Calculated properties

Compound, Space group, Theory, Remark, Undoped electrical conductivity over relaxation time at 600 K [×10¹⁸ per Ω m s], Undoped electrical conductivity over relaxation time at 900 K [×10¹⁸ per Ω m s]
LaMgCuP2, P3m1, r²SCAN + SOC, "The undoped crystal's own electrons and holes change the coefficient by 10 μV/K or more up to 10¹⁸ per cm³ at 600 K and up to 10¹⁹ at 900 K, and the second set's often at heavier doping and lower temperature too. Those values hang on the gap, and on giving electrons and holes the same relaxation time. r2SCAN usually makes a gap too narrow. HSE06 gives these bands a gap of 1.03 eV", 0.0097, 0.18